amorphous Al54Y32Sr14 oxynitride with 12% N; r²SCAN+rVV10 (remark: a learned potential made the glass; this method failed its lab check; its conductivities tend to be low); thermal conductivity (Allen-Feldman, 300 K) 0.867 W/(m·K); heat diffusivity at 300 K 0.388 mm²/s